First-principles data

DFT (r2SCAN) gives Ag2BeGeTe4 (#121) a unit cell volume (Z = 2) of 461.8 Å³.

DFT (r2SCAN) gives K2Cu2HfSe4 (C2/m) a unit cell volume of 417.8 Å³ and a number of atoms in the cell of 18.

DFT (r2SCAN) predicts that CrVO4-type titanium orthosilicate has a unit cell volume of 261.6 Å³ and a number of formula units Z of 4.

DFT (r2SCAN) gives KNaLiP (#160) a unit cell volume (hexagonal axes, Z = 3) of 315.9 Å³.

DFT-LDA predicts that Mo3Ge (#194) has a unit cell volume (8 atoms) of 117.3 Å³.

hybrid DFT (HSE06) gives BaGaSnH (P3m1) a cell volume V (4 atoms) of 96.78 Å³.

r2SCAN+U predicts that ZnMn6O7 (#148) has a unit cell volume (hexagonal axes, Z = 3) of 453.2 Å³.

DFT (r2SCAN) predicts that ferroelectric perovskite cadmium metatitanate (#33) has a unit-cell volume of 220.8 Å³, a number of atoms in the cell of 20 and a volume per atom of 11.04 Å³.